At the r2SCAN+U level, tetragonal FeIn(AsO4)2 in No. 119 shows an electrons per atom (filled shells, Fe 3d) of 5.6, a band centre from the valence band top (filled shells, Fe 3d) of -5.77 eV, an electrons per atom (filled shells, In 5s) of 0.5, a band centre from the valence band top (filled shells, In 5s) of -5.46 eV, an electrons per atom (filled shells, In 5p) of 0.7 and a band centre from the valence band top (filled shells, In 5p) of -3.80 eV.

At the r2SCAN level, orthorhombic Sr2MgAu in No. 38 shows an electrons per atom (filled shells, Au 5d) of 9.9 and a band centre from the Fermi level (filled shells, Au 5d) of -4.66 eV.

According to r2SCAN, Ba2AuGa3Ge4 in P-4m2 has an electrons per atom (filled shells, Ba 5p) of 5.9, a band centre from the Fermi level (filled shells, Ba 5p) of -13.88 eV, an electrons per atom (filled shells, Au 5d) of 9.7, a band centre from the Fermi level (filled shells, Au 5d) of -4.76 eV, an electrons per atom (filled shells, Ga 4s) of 1.2 and a band centre from the Fermi level (filled shells, Ga 4s) of -6.68 eV.

According to r2SCAN, orthorhombic ErCd3 in No. 63 has an electrons per atom (filled shells, Er 5d) of 2.8, a band centre from the Fermi level (filled shells, Er 5d) of -1.72 eV, an electrons per atom (filled shells, Cd 4d) of 10 and a band centre from the Fermi level (filled shells, Cd 4d) of -9.14 eV.

According to r2SCAN, tetragonal LaRh5SnP2 in No. 123 has an electrons per atom (filled shells, La 5d) of 1.9, a band centre from the Fermi level (filled shells, La 5d) of -2.93 eV, an electrons per atom (filled shells, La 4f) of 0.2, a band centre from the Fermi level (filled shells, La 4f) of -2.09 eV, an electrons per atom (filled shells, Rh 4d) of 8.3 and a band centre from the Fermi level (filled shells, Rh 4d) of -2.81 eV.

At the r2SCAN level, monoclinic AgGa2O2(AsO4) in No. 15 shows an electrons per atom (filled shells, Ag 4d) of 9.9, a band centre from the valence band top (filled shells, Ag 4d) of -1.19 eV, an electrons per atom (filled shells, Ga 4s) of 0.5, a band centre from the valence band top (filled shells, Ga 4s) of -6.54 eV, an electrons per atom (filled shells, Ga 4p) of 0.7 and a band centre from the valence band top (filled shells, Ga 4p) of -4.42 eV.

According to r2SCAN, orthorhombic Y2MnFe2 in No. 59 has an electrons per atom (filled shells, Y 4d) of 2.2, a band centre from the Fermi level (filled shells, Y 4d) of -1.78 eV, an electrons per atom (filled shells, Mn 3d) of 5.6, a band centre from the Fermi level (filled shells, Mn 3d) of -2.84 eV, an electrons per atom (filled shells, Fe 3d) of 6.8 and a band centre from the Fermi level (filled shells, Fe 3d) of -2.31 eV.

At the r2SCAN level, Ca5Rh3 in P63/mcm shows an electrons per atom (filled shells, Rh 4d) of 9.1 and a band centre from the Fermi level (filled shells, Rh 4d) of -1.59 eV.

According to r2SCAN+rVV10, monoclinic Cs2(OH)Br in No. 11 has an electrons per atom (filled shells, Br 4p) of 5.8 and a band centre from the valence band top (filled shells, Br 4p) of -1.26 eV.

At the r2SCAN level, triclinic BaH2SiP4O14 in No. 2 shows an electrons per atom (filled shells, Ba 5p) of 6.0, a band centre from the valence band top (filled shells, Ba 5p) of -9.75 eV, an electrons per atom (filled shells, H 1s) of 0.4, a band centre from the valence band top (filled shells, H 1s) of -7.50 eV, an electrons per atom (filled shells, Si 3p) of 1.0 and a band centre from the valence band top (filled shells, Si 3p) of -6.91 eV.

According to r2SCAN+rVV10, monoclinic BaSr2CaS4 in No. 10 has an electrons per atom (filled shells, Ba 5p) of 6.0, a band centre from the valence band top (filled shells, Ba 5p) of -11.28 eV, an electrons per atom (filled shells, S 3p) of 5.5 and a band centre from the valence band top (filled shells, S 3p) of -1.11 eV.

According to r2SCAN+rVV10, orthorhombic Pb4SeS3 in No. 65 has an electrons per atom (filled shells, Pb 6s) of 1.9, a band centre from the valence band top (filled shells, Pb 6s) of -7.52 eV, an electrons per atom (filled shells, Pb 6p) of 1.5, an electrons per atom (filled shells, Se 4p) of 4.6, a band centre from the valence band top (filled shells, Se 4p) of -2.64 eV and an electrons per atom (filled shells, S 3p) of 4.7.

According to r2SCAN, tetragonal SrZn3Al in No. 107 has an electrons per atom (filled shells, Zn 3d) of 10, a band centre from the Fermi level (filled shells, Zn 3d) of -7.37 eV, an electrons per atom (filled shells, Al 3p) of 3.4 and a band centre from the Fermi level (filled shells, Al 3p) of -2.18 eV.

At the r2SCAN+U level, rhombohedral SrPb2NpO6 in No. 146 shows an electrons per atom (filled shells, Np 5f) of 3.5, a band centre from the valence band top (filled shells, Np 5f) of -1.40 eV, an electrons per atom (filled shells, O 2p) of 4.8 and a band centre from the valence band top (filled shells, O 2p) of -2.03 eV.

At the r2SCAN+rVV10 level, monoclinic Cs3AcBi2Se6 in No. 12 shows an electrons per atom (filled shells, Cs 5p) of 6.0, a band centre from the valence band top (filled shells, Cs 5p) of -8.08 eV, an electrons per atom (filled shells, Bi 6s) of 2.0, a band centre from the valence band top (filled shells, Bi 6s) of -9.57 eV, an electrons per atom (filled shells, Bi 6p) of 2.2 and an electrons per atom (filled shells, Ac 6d) of 1.8.

At the r2SCAN level, cubic WMo3 in No. 223 shows an electrons per atom (filled shells, W 5d) of 4.9, a band centre from the Fermi level (filled shells, W 5d) of -2.60 eV, an electrons per atom (filled shells, Mo 4d) of 5.2 and a band centre from the Fermi level (filled shells, Mo 4d) of -2.79 eV.